DFT results

DyTlP2Se6 (space group P21) by r2SCAN+rVV10 → shear modulus 15.7 GPa, Young's modulus 40.1 GPa, Poisson ratio 0.27, density 5.81 g/cm³, hydrostatic bulk modulus 28.9 GPa, universal anisotropy index 0.55
ULiF5 (space group I41/a) by r2SCAN+U → shear modulus 43.9 GPa, Young's modulus 112 GPa, Poisson ratio 0.27, density 6.28 g/cm³, hydrostatic bulk modulus 81.9 GPa, universal anisotropy index 0.41
Co3NiAl4 (space group P4/mmm) by r2SCAN → shear modulus 117 GPa, Young's modulus 289 GPa, Poisson ratio 0.23, density 6.20 g/cm³, hydrostatic bulk modulus 178 GPa, universal anisotropy index 0.50
Au2Sc (space group I4/mmm) by r2SCAN → shear modulus 52 GPa, Young's modulus 137 GPa
Ru3Ta2Ce (space group P4/mmm) by r2SCAN → shear modulus 86 GPa, Young's modulus 223 GPa
Al5Rh2La (space group Immm) by r2SCAN → shear modulus 46.4 GPa, Young's modulus 120 GPa, Poisson ratio 0.30, density 5.45 g/cm³, hydrostatic bulk modulus 96.0 GPa, universal anisotropy index 0.31
Fe2Ba3O6 (space group I4/mmm) by r2SCAN+U → shear modulus 49 GPa, Young's modulus 127 GPa
zinc antimonate (space group P-31m) by r2SCAN → shear modulus 58.4 GPa, Young's modulus 154 GPa, Poisson ratio 0.32, density 6.42 g/cm³, hydrostatic bulk modulus 133 GPa, universal anisotropy index 1.3; vs experiment: ZnSb2O6 (tetragonal, C4 type, P42/mnm): density 6.75 g/cm³
Ag4GeTe3 (space group Cc) by r2SCAN+rVV10 → shear modulus 11.4 GPa, Young's modulus 31.1 GPa, Poisson ratio 0.37, density 7.16 g/cm³, hydrostatic bulk modulus 39.3 GPa, universal anisotropy index 0.56
MgCa2Sr3 (space group Cmmm) by r2SCAN → shear modulus 6.8 GPa, Young's modulus 17.8 GPa, Poisson ratio 0.31, density 2.24 g/cm³, hydrostatic bulk modulus 15.7 GPa, universal anisotropy index 6.3
Ca2SrSb2 (space group P-3m1) by r2SCAN+rVV10 → shear modulus 18.9 GPa, Young's modulus 47.7 GPa, Poisson ratio 0.27, density 3.80 g/cm³, hydrostatic bulk modulus 32.9 GPa, universal anisotropy index 0.68
Ir4LaGe6 (space group I-42m) by r2SCAN → shear modulus 67.6 GPa, Young's modulus 178 GPa, Poisson ratio 0.32, density 11.2 g/cm³, hydrostatic bulk modulus 161 GPa, universal anisotropy index 1.6
Pt9Ba2Si5Sb (space group C2) by PBEsol → shear modulus 23 GPa, Young's modulus 65 GPa
Cd2P3Cl (space group C2/c) by r2SCAN → shear modulus 25.4 GPa, Young's modulus 64.9 GPa, Poisson ratio 0.28, density 4.32 g/cm³, hydrostatic bulk modulus 48.1 GPa, universal anisotropy index 0.45
IrInS (space group Pmn21) by r2SCAN → shear modulus 61.4 GPa, Young's modulus 157 GPa, Poisson ratio 0.28, density 10.2 g/cm³, hydrostatic bulk modulus 115 GPa, universal anisotropy index 0.36
CuPt2Ni7 (space group P-1) by r2SCAN → shear modulus 88.5 GPa, Young's modulus 232 GPa, Poisson ratio 0.31, density 12.2 g/cm³, hydrostatic bulk modulus 201 GPa, universal anisotropy index 0.86